{"compound": "trigonal BCuPt2", "space_group": "P-3m1", "method": "SevenNet-0 (machine-learned potential)", "remark": "doubtful: it relaxed to a cell whose proportions differ from the given one's by over 8%", "unit cell volume [Å³]": 53.45, "number of atoms in the cell": 4}
{"compound": "D03 triiron silicide", "method": "r²SCAN", "unit cell volume (Z = 4) [Å³]": 177.6}
{"compound": "triclinic BaNaO9P3", "space_group": "P-1", "method": "r2SCAN+rVV10", "unit cell volume (28 atoms) [Å³]": 383.9, "volume per atom [Å³]": 13.71}
{"compound": "tetragonal Ce2Sb", "space_group": "I4/mmm", "method": "r²SCAN", "unit cell volume (12 atoms) [Å³]": 371.3}
{"compound": "RhPd", "space_group": "P-6m2", "method": "PET-OMat-S (machine-learned potential)", "unit cell volume [Å³]": 29.40, "number of atoms in the cell": 2}
{"compound": "rhombohedral BiCsNa2", "space_group": "R3m", "method": "r²SCAN", "unit cell volume (hexagonal axes, 12 atoms) [Å³]": 542.4}
{"compound": "cubic ordered FrCl0.25Br0.75", "space_group": "Pm-3m", "method": "PET-MAD-S 1.6 (machine-learned potential)", "unit cell volume [Å³]": 394.4, "number of atoms in the cell": 8, "volume per atom [Å³]": 49.30}
{"compound": "orthorhombic HfMo2N2V", "space_group": "Amm2", "method": "MACE-MPA-0 (machine-learned potential)", "unit cell volume [Å³]": 152.4, "number of formula units Z": 2}
{"compound": "orthorhombic SrLu2O4 (strontium lutetium oxide)", "space_group": "Pnma", "method": "r²SCAN", "unit cell volume [Å³]": 389.2, "number of formula units Z": 4}
{"compound": "Ac2BiI2", "space_group": "R-3m", "method": "r2SCAN+rVV10", "unit cell volume (hexagonal axes) [Å³]": 652.4, "number of atoms in the cell": 15}
{"compound": "RbNdTa2O7", "space_group": "P4/mmm", "method": "r²SCAN", "unit cell volume [Å³]": 167.0, "number of formula units Z": 1}
{"compound": "tetragonal GaPt2Sc", "space_group": "I-4m2", "method": "r²SCAN", "unit cell volume [Å³]": 127.9, "number of formula units Z": 2, "volume per atom [Å³]": 15.99}
{"compound": "cubic AsF3 (arsenic(III) fluoride)", "space_group": "Fm-3m", "method": "r²SCAN", "unit cell volume [Å³]": 154.6, "number of formula units Z": 4}
{"compound": "trigonal Ge11Pb5", "space_group": "P3m1", "method": "PET-OMat-S (machine-learned potential)", "unit cell volume (16 atoms) [Å³]": 477.6}
{"compound": "tetragonal Li2CN2 (lithium carbodiimide)", "space_group": "I4/mmm", "method": "AM05", "unit cell volume [Å³]": 118.8, "number of atoms in the cell": 10}
{"compound": "tetragonal FeLa2O6Ti", "space_group": "P4/mmm", "method": "PBE", "unit cell volume (10 atoms) [Å³]": 121.2, "volume per atom [Å³]": 12.12}
{"compound": "cubic LiNiSnY", "space_group": "F-43m", "method": "PET-OMat-S (machine-learned potential)", "unit cell volume (Z = 4) [Å³]": 281.3}
{"compound": "orthorhombic ordered GaSe0.5S0.5", "space_group": "Pmn21", "method": "PBEsol", "unit cell volume (8 atoms) [Å³]": 189.1}
{"compound": "rhombohedral Cu2Li7N3", "space_group": "R-3m", "method": "LDA", "unit cell volume (hexagonal axes) [Å³]": 372.5, "number of formula units Z": 3}
{"compound": "rhombohedral BiCsF4", "space_group": "R-3m", "method": "LAK", "unit cell volume (hexagonal axes, Z = 3) [Å³]": 358.1}
{"compound": "trigonal BrSiY", "space_group": "P-3m1", "method": "rev-vdW-DF2", "unit cell volume (6 atoms) [Å³]": 149.1}
{"compound": "monoclinic Cl8Pb2Ru", "space_group": "C2/m", "method": "r2SCAN+rVV10", "unit cell volume (22 atoms) [Å³]": 598.4}
{"compound": "monoclinic Ag8HfZr", "space_group": "C2/m", "method": "r²SCAN", "unit cell volume [Å³]": 360.7, "number of formula units Z": 2}
{"compound": "rhombohedral Sn (tin)", "space_group": "R-3m", "method": "PBE+D3", "unit cell volume (hexagonal axes, 3 atoms) [Å³]": 88.64}